First-principles data

Crystal, Space group, Method, Remark, Result
LiSiB6, Cmce, hybrid DFT (HSE06), -, calculated Eg^dir 2.90 eV
C18H16N2S4, P21/c, hybrid DFT (HSE06), -, calculated Eg^dir 4.16 eV; calculated energy gap including spin-orbit interaction 4.11 eV
half-Heusler PtTmSb, -, hybrid DFT (HSE06), 4f levels left out, calculated Eg^dir 0.61 eV
Sr2Mg3F10, C2/m, DFT (r2SCAN), -, calculated Eg^dir 7.91 eV
MgNaBO3, #15, hybrid DFT (HSE06), -, calculated Eg^dir 5.66 eV; calculated energy gap including spin-orbit interaction 5.66 eV
NbAg2LiSe4, #111, hybrid DFT (HSE06), -, calculated Eg^dir 2.07 eV; calculated energy gap including spin-orbit interaction 1.90 eV
MoCrLaCaO6, #7, hybrid DFT (HSE06), -, calculated Eg^dir 1.60 eV
CoLaSrO4, #107, hybrid DFT (HSE06), -, calculated Eg^dir 2.98 eV; calculated energy gap including spin-orbit interaction 2.71 eV
LiGa(BO3)(OH)·H2O, Cc, hybrid DFT (HSE06), -, calculated Eg^dir 6.71 eV; calculated energy gap including spin-orbit interaction 6.48 eV
Rh2BaO6, #162, hybrid DFT (HSE06), -, calculated Eg^dir 1.43 eV
beta-Cs2I4O11, -, hybrid DFT (HSE06), -, calculated Eg^dir 4.42 eV; calculated energy gap including spin-orbit interaction 4.26 eV; calculated smallest direct gap including spin–orbit coupling (SOC) 4.35 eV
CuRbICl6, #5, hybrid DFT (HSE06), -, calculated Eg^dir 2.80 eV; calculated energy gap including spin-orbit interaction 2.74 eV
RaUP2O8, #15, hybrid DFT (HSE06), -, calculated Eg^dir 3.36 eV
CuAt, I4/m, hybrid DFT (HSE06), -, calculated Eg^dir 1.21 eV; calculated energy gap including spin-orbit interaction 0.73 eV; calculated smallest direct gap including spin–orbit coupling (SOC) 0.73 eV
Ag2RuF6, C2/m, hybrid DFT (HSE06), -, calculated Eg^dir 2.44 eV
HgPbK2O4, #10, hybrid DFT (HSE06), -, calculated Eg^dir 1.48 eV; calculated energy gap including spin-orbit interaction 1.33 eV; calculated smallest direct gap including spin–orbit coupling (SOC) 1.46 eV